{"compound": "La6CO5", "space_group": "No. 12", "method": "r²SCAN", "electrons per atom (filled shells, La 5d)": 1.7, "band centre from the Fermi level (filled shells, La 5d) [eV]": -3.09, "electrons per atom (filled shells, La 4f)": 0.2, "band centre from the Fermi level (filled shells, La 4f) [eV]": -2.92, "electrons per atom (filled shells, C 2p)": 3.0, "band centre from the Fermi level (filled shells, C 2p) [eV]": -1.88}
{"compound": "Fe8NbY3", "space_group": "No. 160", "method": "r²SCAN", "plasma frequency [eV]": 2.33, "rms Fermi velocity [×10⁵ m/s]": 3.41, "resistivity times mean free path [×10⁻¹⁶ Ω m²]": 34.3, "lowest plasma frequency [eV]": 2.24, "highest plasma frequency [eV]": 2.37, "resistivity times mean free path along best axis [×10⁻¹⁶ Ω m²]": 32.7}
{"compound": "Mn2ScSi2", "space_group": "No. 139", "method": "r²SCAN", "quadrupole coupling size (Mn) [MHz]": 18.1, "highest NQR line (Mn) [MHz]": 5.42, "field gradient Vzz (Si) [×10²¹ V/m²]": 0.63, "field gradient's asymmetry (Si)": 0.00}
{"compound": "YTi3N4", "space_group": "P63/mmc", "method": "GGA-PBEsol", "energy of formation [eV/atom]": -1.82}
{"compound": "V2U2Cs4O13", "space_group": "No. 59", "method": "r²SCAN", "mean Bader basin volume (Cs) [Å³]": 35.2, "mean Bader basin volume (U) [Å³]": 14.8, "mean Bader basin volume (V) [Å³]": 7.9, "mean Bader basin volume (O) [Å³]": 17.6}
{"compound": "Rb2IBr8", "space_group": "No. 2", "method": "HSE", "calculated band gap [eV]": 0.72}
{"compound": "Ti2RhIrAs2", "space_group": "Pm", "system": "C on As's site, site 1b at 0.12 0.5 0.88, in the growth that favours it most", "method": "r2SCAN with HSE06 band edges", "remark": "further charges may be stable", "formation energy with Fermi level at valence band top (charge +1) [eV]": 4.40, "formation energy with Fermi level at valence band top (charge 0) [eV]": 4.78, "formation energy with Fermi level at valence band top (charge -1) [eV]": 5.09}
{"compound": "Na2BO3H", "space_group": "No. 62", "method": "r2SCAN shifted to the HSE06 gap", "onset of direct absorption at 1 per μm [eV]": 6.42, "calculated onset above band gap [eV]": 0.69, "onset of direct absorption at 10 per μm [eV]": 7.61, "direct absorption at 589 nm [per μm]": 0.00, "efficiency of an ideal solar cell 0.5 μm thick by direct absorption [%]": 0.0}
{"compound": "CuPt2Ta", "space_group": "No. 139", "method": "r²SCAN", "nearest neighbours (Pt–Cu) [Å]": 2.75, "nearest neighbours (Ta–Pt) [Å]": 2.75}
{"compound": "Al6C3N2", "space_group": "No. 166", "method": "r²SCAN", "plasma frequency [eV]": 0.51, "rms Fermi velocity [×10⁵ m/s]": 1.57, "resistivity times mean free path [×10⁻¹⁶ Ω m²]": 367, "lowest plasma frequency [eV]": 0.03, "highest plasma frequency [eV]": 0.63, "resistivity times mean free path along best axis [×10⁻¹⁶ Ω m²]": 245}
{"compound": "Rb2CO3", "space_group": "No. 14", "method": "r²SCAN", "energy above hull [meV/atom]": 0.0, "cohesive energy [eV/atom]": 4.82, "density [g/cm³]": 3.56, "expt.": "density 3.5 g/cm³"}
{"compound": "ordered Ba0.5Sr0.5Au2", "space_group": "No. 191", "method": "r²SCAN", "states at Fermi level with spin-orbit coupling [per eV per atom]": 0.33}
{"compound": "KSr4B3O9", "space_group": "No. 40", "method": "r²SCAN", "largest Pockels coefficient [pm/V]": 1.35, "largest n3r [pm/V]": 6.76, "largest n3r over the permittivity along the field [pm/V]": 0.70}
{"compound": "Cd8Te7Se", "space_group": "F-43m", "system": "Te vacancy, site 4a at 0 0 0", "method": "r2SCAN+rVV10 with HSE06 band edges", "remark": "further charges may be stable", "transition level above valence band (+2/0) [eV]": 0.72, "transition level below conduction band (+2/0) [eV]": 0.67}
{"compound": "Na2Sb(SO4)F3", "space_group": "Cmce", "method": "r²SCAN", "electron density of states mass [m_e]": 4.3, "effective density of conduction states at 300 K [per cm³]": 2.2e+20, "distance to the next conduction band [eV]": 0.00, "hole mass [m_e]": 9.2, "hole density of states mass [m_e]": 7.1, "effective density of valence states at 300 K [per cm³]": 4.8e+20}
{"compound": "Sn2In3NiCa3", "space_group": "No. 189", "method": "r²SCAN", "energy of formation [eV/atom]": -0.54}